Crystal; Space group; Theory; Formation energy [eV/atom]
YCo2SiB; I4mm; r²SCAN; -0.57